Simulation summary

compound, symmetry, theory, Fermi-level density of states [per eV per atom]
AuZn11In, #12, r2SCAN meta-GGA, 0.28